Mg3CdPb2O8 in R-3m was studied in PBE+D3(BJ) (remark: doubtful: it includes the strain energy of another functional's geometry), where its energy of mixing from Cd2PbO4 and Mg2PbO4 in the Fd-3m structure equals 29.98 meV/atom.